* hexagonal BSc<sub>9</sub> [P-6m2, No. 187]: r²SCAN volume of the unit cell 901.2 Å³, number of atoms in the cell 40